First-principles data

## tetragonal FrK₂NbO₄ (I4̄2m, no. 121)
DFT-PBEsol results
unit cell volume (16 atoms): 344.3 Å³

## NbMoMn3P5 (Pnma)
r2SCAN+rVV10 results
cell volume: 568.0 Å³
number of formula units Z: 4

## cubic Ni₂Au (Fd3̄m, no. 227)
PET-OMat-S (machine-learned potential) results
unit cell volume: 312.1 Å³
number of formula units Z: 8

## cubic NiAg₃ (Pm3̄m, no. 221)
DFT-HSE06 results
volume of the unit cell: 63.22 Å³
number of formula units Z: 1

## rhombohedral Sc₂BiSe (R3̄m, no. 166)
DFT-r2SCAN results
unit cell volume (hexagonal axes, Z = 3): 282.6 Å³

## tetragonal XeF₂ (xenon difluoride) (I4/mmm, no. 139)
r2SCAN+D4 results
unit cell volume: 125.8 Å³
number of formula units Z: 2
volume per atom: 20.97 Å³

## orthorhombic La₄Y₄SnGe₃S₂ (Amm2, no. 38)
DFT-r2SCAN results
unit cell volume: 817.5 Å³
number of atoms in the cell: 28

## rhombohedral Ca₃La₄O₉ (R32, no. 155)
DFT-r2SCAN results
conventional cell volume (hexagonal axes, Z = 3): 842.4 Å³
volume per atom: 17.55 Å³

## triclinic ZnIn₃AsTe₄ (P1, no. 1)
PET-OMAD-S (machine-learned potential) results
unit cell volume (Z = 2): 570.0 Å³
volume per atom: 31.67 Å³

## InNbP2O8 (C2/m)
DFT-HSE06 results
volume of the unit cell: 393.5 Å³
number of atoms in the cell: 24

## triclinic GaPSeS₃ (P1, no. 1)
DFT-r2SCAN results
volume of the conventional unit cell: 143.2 Å³
number of atoms in the cell: 6

## Nb2HfCN2 (I4/mmm)
DFT-PBEsol results
unit cell volume (12 atoms): 132.2 Å³
volume per atom: 11.02 Å³